First-principles data

A neutral Nb-on-Co antisite (Nb_Co) in Co4 Nb1 Ni1 [F-43m] (cell size N_atoms = 24) was studied in HISS, where its density of states within about 0.4 eV of the Fermi energy equals 0.316 states/eV per atom, its spin polarization around the Fermi energy equals -16.26 %, its net spin magnetic moment per cell equals 22.68 Bohr magnetons and its largest single-site spin moment (m_max) equals 1.958 Bohr magnetons.

Ba1 Ga1 O8 P2 [C2/m] was studied in r²SCAN, where its density of states within about 0.4 eV of the Fermi energy equals 0.681 states/eV per atom.